Simulation summary

Formula & System & Functional & Result \\
\hline
cubic diamond (carbon) & Si(C)–Si(C) complex & HSE & metastable (1−/2−) CTL above the VBM 3.77 eV; metastable (1−/2−) CTL below the CBM 1.54 eV \\
α-quartz silicon(IV) oxide & Vac(O)–Hᵢ complex & r²SCAN & metastable (1+/0) CTL above the VBM 4.25 eV; metastable (0/1−) CTL above the VBM 4.40 eV \\